## monoclinic GaAlBi (space group P2₁/m)
r²SCAN results
width of hyperbolic range: 0.00 eV
mean interband ε2 from 800 to 2500 nm: 67